{"compound": "Chevrel-phase Mo3S4", "method": "r2SCAN with the coupling to phonons", "Sommerfeld coefficient γ in r2SCAN, with any correction for spin-orbit coupling [mJ/(mol K²)]": 23.18, "experiment": "Sommerfeld coefficient = 28 mJ/(mol K²) for Mo6S8 (Chevrel, heat capacity)"}